Mo4ReS8Se2 [Cm] / r2SCAN+D3(BJ) / volume of the conventional unit cell (30 atoms): 550.2 Å³ / volume per atom: 18.34 Å³
hexagonal Zr₅FeSn₃ [P6₃/mcm, no. 193] / r²SCAN / conventional cell volume: 382.1 Å³ / number of atoms in the cell: 18 / volume per atom: 21.23 Å³
rhombohedral YbGePCl [R3m, no. 160] / rev-vdW-DF2 / cell volume V (hexagonal axes, Z = 3): 286.4 Å³ / volume per atom: 23.87 Å³
Ga3AlAs2Sb2 [P3m1] / SevenNet-0 (machine-learned potential) / cell volume V (8 atoms): 214.0 Å³
trigonal K₂AgHgAsSe [P3̄m1, no. 164] / r2SCAN+rVV10 / unit cell volume: 332.2 Å³ / number of formula units Z: 2
orthorhombic Mg₅Au₆Ga [Immm, no. 71] / MACE-MPA-0 (machine-learned potential) / unit cell volume: 427.9 Å³ / number of atoms in the cell: 24
monoclinic Cs₂Ag₂UTe₄ [C2/m, no. 12] / r2SCAN+rVV10 / volume of the unit cell (Z = 2): 626.9 Å³
CPb2O6 [C2] / MACE-MPA-0+D3(BJ) (machine-learned potential) / volume of the unit cell: 219.3 Å³ / number of formula units Z: 2
tetragonal Ti₂Ni₂CuAl₅ [P4/mbm, no. 127] / r²SCAN / unit cell volume: 283.8 Å³ / number of atoms in the cell: 20
rhombohedral Ir₄Bi₄SeS₃ [R3, no. 146] / r²SCAN / conventional cell volume (hexagonal axes): 724.4 Å³ / number of formula units Z: 3 / volume per atom: 20.12 Å³
tetragonal CsKMg₂As₂ [P4mm, no. 99] / r²SCAN / cell volume: 177.2 Å³ / number of formula units Z: 1
monoclinic SrCaSn₃O₈ [Cm, no. 8] / r²SCAN / cell volume: 374.3 Å³ / number of formula units Z: 2
orthorhombic CsGdZnTe₃ [Cmcm, no. 63] / r2SCAN+rVV10 / volume of the conventional unit cell (24 atoms): 864.0 Å³ / volume per atom: 36.00 Å³
tetragonal NbAgGa₂ [P4/mmm, no. 123] / PET-OMAD-S (machine-learned potential) / volume of the unit cell: 63.59 Å³ / number of formula units Z: 1 / volume per atom: 15.90 Å³
triclinic SrMgZr₇O₁₆ [P1, no. 1] / LDA / conventional cell volume: 301.8 Å³ / number of atoms in the cell: 25
trigonal In₃GaN₄ [P3m1, no. 156] / PET-MAD-S 1.6 (machine-learned potential) / volume of the unit cell: 116.1 Å³ / number of formula units Z: 1
tetragonal CdZnI₄ [I4₁cd, no. 110] / r²SCAN / cell volume (96 atoms): 4043 Å³
monoclinic ZrTi₃Co₂Ni₂Ge₄ [Pm, no. 6] / r²SCAN / cell volume: 169.3 Å³ / number of formula units Z: 1
monoclinic Na₄In₃AlTe₈ [Cc, no. 9] / r2SCAN+rVV10 / volume of the conventional unit cell (64 atoms): 2141 Å³ / volume per atom: 33.45 Å³
hexagonal LuRhGe [P6̄2m, no. 189] / r²SCAN / unit-cell volume: 158.0 Å³ / number of formula units Z: 3
rhombohedral RuPdGe₂Si₂ [R3̄m, no. 166] / r²SCAN / unit-cell volume (hexagonal axes, 18 atoms): 294.8 Å³
Mg5Se3S2 [Cmc21] / r²SCAN / unit-cell volume: 991.6 Å³ / number of formula units Z: 4 / volume per atom: 24.79 Å³
Ti3NbNi4 [I4mm] / PET-OMat-S (machine-learned potential) / cell volume: 221.0 Å³ / number of formula units Z: 2
tetragonal LiY₂I₃ [I4/mmm, no. 139] / r²SCAN / unit cell volume (12 atoms): 390.7 Å³
Cs2AgBiBr6 [Fm-3m] / LDA / unit-cell volume (40 atoms): 1332 Å³ / volume per atom: 33.29 Å³
monoclinic Y₂Ag₂SeSTe₂ [Cm, no. 8] / MACE-MPA-0 (machine-learned potential) / conventional cell volume: 431.9 Å³ / number of atoms in the cell: 16 / volume per atom: 26.99 Å³
LuAlO3 [P63/mmc] / MACE-MPA-0 (machine-learned potential) / cell volume V (Z = 2): 113.7 Å³ / volume per atom: 11.37 Å³
Ba2MgS2Cl2 [I4/mmm] / r²SCAN / conventional cell volume: 390.7 Å³ / number of formula units Z: 2
monoclinic PbGe₂F₆ [C2/m, no. 12] / LDA / volume of the unit cell (Z = 2): 279.5 Å³
trigonal SrLaCu₂As₂ [P3̄m1, no. 164] / r²SCAN / cell volume V: 131.4 Å³ / number of atoms in the cell: 6 / volume per atom: 21.90 Å³
MgZn5S3Se3 [P3m1] / LDA / volume of the conventional unit cell: 250.3 Å³ / number of atoms in the cell: 12
monoclinic bismuth disulfide [C2/m, no. 12] / r2SCAN+D3(BJ) / conventional cell volume: 575.4 Å³ / number of atoms in the cell: 24